Computed values

compound	space group	functional	unit cell volume (Z = 4) [Å³]	volume per atom [Å³]
Nb6Zr12Hf8ScN27	Fm-3m, cubic	r²SCAN	2506	11.60